[r²SCAN+rVV10] Bi2CrS4 (space group C2/m): magnetic moment = 0.00 μB/atom
[r²SCAN] Nb1 Si1 V2 (space group Cmcm): absorption of a small sphere in water (400 to 700 nm) = 11 μm²/μm³, absorption of a small sphere in water (700 to 1350 nm) = 4.3 μm²/μm³
[r²SCAN] Ta2 W1 (space group I4/mmm): mean Bader charge (Ta) = 0.39 e, mean Bader charge (W) = -0.79 e
[r²SCAN+rVV10] PoS2 (space group C2/m): electron mass (along b) = 0.30 m_e, electron mass (at 22° from c) = 0.57 m_e, electron mass (at 8° from [101]) = 1.6 m_e